First-principles data

When hexagonal GaTe (P63/mmc) is calculated with DFT (r2SCAN), the explicit (electron-phonon) part of the temperature derivative of the energy gap at 300 K is -0.23 meV/K, the electron-phonon zero-point renormalization of the band gap (fixed lattice) is -29 meV and the electron-phonon renormalization of the band gap at 300 K (fixed lattice) is -84 meV.
When Ag3Cu3P2S8 (P1) is calculated with DFT (r2SCAN), the thermal expansion contribution to the band gap temperature coefficient at 300 K is -0.10 meV/K, the lattice expansion contribution to the zero-point renormalization of the band gap is -25 meV and the thermal expansion contribution to the band gap renormalization at 300 K (including zero-point expansion) is -43 meV.
We ran DFT (r2SCAN) on tetragonal YOF (P4/nmm) and found that its explicit (electron-phonon) part of the temperature derivative of the energy gap at 300 K is -1.09 meV/K, its electron-phonon zero-point renormalization of the band gap (fixed lattice) is -596 meV and its electron-phonon renormalization of the band gap at 300 K (fixed lattice) is -773 meV.
We ran DFT (r2SCAN) on Cu2SiSe3 (Cc) and found that its explicit (electron-phonon) part of the temperature derivative of the energy gap at 300 K is -0.13 meV/K, its electron-phonon zero-point renormalization of the band gap (fixed lattice) is -37 meV and its electron-phonon renormalization of the band gap at 300 K (fixed lattice) is -58 meV.
When CuAu-type GaInP2 is calculated with DFT (r2SCAN), the thermal expansion contribution to the band gap temperature coefficient at 300 K is -0.09 meV/K, the lattice expansion contribution to the zero-point renormalization of the band gap is -28 meV and the thermal expansion contribution to the band gap renormalization at 300 K (including zero-point expansion) is -41 meV.
When FeGa3 (P42/mnm) is calculated with DFT (r2SCAN), the explicit (electron-phonon) part of the temperature derivative of the energy gap at 300 K is -0.40 meV/K, the electron-phonon zero-point renormalization of the band gap (fixed lattice) is -77 meV and the electron-phonon renormalization of the band gap at 300 K (fixed lattice) is -158 meV.
We ran DFT (r2SCAN) on chalcopyrite GaAgSe2 and found that its explicit (electron-phonon) part of the temperature derivative of the energy gap at 300 K is -0.01 meV/K, its electron-phonon zero-point renormalization of the band gap (fixed lattice) is -36 meV and its electron-phonon renormalization of the band gap at 300 K (fixed lattice) is -24 meV.
We ran DFT (r2SCAN) on MgB7 (No. 74) and found that its explicit (electron-phonon) part of the temperature derivative of the energy gap at 300 K is -0.39 meV/K, its electron-phonon zero-point renormalization of the band gap (fixed lattice) is -248 meV and its electron-phonon renormalization of the band gap at 300 K (fixed lattice) is -315 meV.
We ran DFT (r2SCAN) on wurtzite ZnS (P63mc) and found that its explicit (electron-phonon) part of the temperature derivative of the energy gap at 300 K is -0.46 meV/K, its electron-phonon zero-point renormalization of the band gap (fixed lattice) is -103 meV and its electron-phonon renormalization of the band gap at 300 K (fixed lattice) is -196 meV.
We ran DFT (r2SCAN) on Sn2OF5 (No. 12) and found that its slope of Eg(T) at T = 300 K is -1.82 meV/K, its zero-point renormalisation (ZPR) of Eg is -659 meV, its ΔEg at 300 K relative to the static-lattice gap is -1010 meV, its band gap shift ΔEg at 300 K relative to 0 K is -351 meV and its average electronic contribution to the dielectric constant is 2.90.